Computed values

With r2SCAN with HSE06 band edges, we obtain for Sn on Bi's site in SrBiO2Br in Cmcm a luminescence band width at 300 K for capture of an electron by the defect with charge 0 of 0.62 eV.

With r2SCAN with HSE06 band edges, we obtain for F on the Se site (FSe) in tetragonal Cu1 La1 O1 Se1 in P4/nmm a photoluminescence linewidth at 300 K for recombination of a valence-band hole with the defect in charge state 0 of 0.46 eV.

Calculations on a Se-on-Al antisite defect (SeAl) in monoclinic Al2Se3 (aluminum selenide) in Cc (site 4a at 0 0.07 0) with r2SCAN with HSE06 band edges (remark: further charges may be stable) yield a photoluminescence linewidth at 300 K for recombination of a valence-band hole with the defect in charge state -3 of 0.33 eV.

Calculations on Li on the Cd site (LiCd) in monoclinic Cd2 Mg2 Se3 Te1 in C2 with r2SCAN+rVV10 with HSE06 band edges (remark: further charges may be stable) yield a luminescence band width at 300 K for capture of an electron by the defect with charge 0 of 0.41 eV.

Calculations on B on the Si site (BSi) in β-Si3N4 in P63/m with r2SCAN with HSE06 band edges yield a luminescence band width at 300 K for capture of an electron by the defect with charge 0 of 0.66 eV.

With r2SCAN+rVV10 with HSE06 band edges, we obtain for a Si-site vacancy (VSi) in orthorhombic SiAs2 (site 4h at 0.19 0.76 0.5) (remark: further charges may be stable) a photoluminescence linewidth at 300 K for recombination of a valence-band hole with the defect in charge state -2 of 0.18 eV.

With r2SCAN with HSE06 band edges, we obtain for a Sc interstitial (Sc_i) in wolframite-type ScTaO4 in P2/c a photoluminescence linewidth at 300 K for recombination of a valence-band hole with the defect in charge state +2 of 0.53 eV.

Calculations on Mg on Ga's site in monoclinic Ga2S3 in Cc (site 4a at 0 0.07 0) with r2SCAN with HSE06 band edges (remark: further charges may be stable) yield a luminescence band width at 300 K for capture of an electron by the defect with charge 0 of 0.38 eV.

With r2SCAN with HSE06 band edges, we obtain for Mg on Y's site in BaY4Si5O17 in P21/m (site 4f at 0.35 0.66 0.02) a luminescence band width at 300 K for capture of an electron by the defect with charge 0 of 0.78 eV.

Calculations on interstitial La in Ba4La3F17 in P1 with r2SCAN with HSE06 band edges yield a photoluminescence linewidth at 300 K for recombination of a valence-band hole with the defect in charge state +2 of 0.70 eV.

With r2SCAN with HSE06 band edges, we obtain for In on the Cd site (InCd) in rhombohedral Na4CdU3N8 (sodium cadmium uranium nitride) in R-3m (remark: further charges may be stable) a photoluminescence linewidth at 300 K for recombination of a valence-band hole with the defect in charge state 0 of 0.42 eV.

Calculations on C on the N site (CN) in monoclinic Ca3HfZr2N6 (calcium hafnium zirconium nitride) in C2/m (site 4i at 0.17 0 0.06) with r2SCAN with HSE06 band edges (remark: further charges may be stable) yield a luminescence band width at 300 K for capture of an electron by the defect with charge 0 of 0.40 eV.

With r2SCAN with HSE06 band edges, we obtain for a Ge-on-Be antisite defect (GeBe) in tetragonal Ag2 Be1 Ge1 Se4 in I-4 (remark: further charges may be stable) a photoluminescence linewidth at 300 K for recombination of a valence-band hole with the defect in charge state +1 of 0.34 eV.

Calculations on interstitial H in SrS2 in I4/mcm with r2SCAN with HSE06 band edges yield a luminescence band width at 300 K for capture of an electron by the defect with charge 0 of 0.38 eV.

Calculations on F on the O site (FO) in orthorhombic Ti3Sn7O20 (titanium tin oxide) in Cmmm (site 8o at 0.2 0 0.3) with r2SCAN with HSE06 band edges (remark: further charges may be stable) yield a photoluminescence linewidth at 300 K for recombination of a valence-band hole with the defect in charge state 0 of 0.60 eV.

With r2SCAN with HSE06 band edges, we obtain for Li on the Ca site (LiCa) in monoclinic Ca1 O7 Si2 Zr1 in C2 (remark: further charges may be stable) a luminescence band width at 300 K for capture of an electron by the defect with charge 0 of 0.83 eV.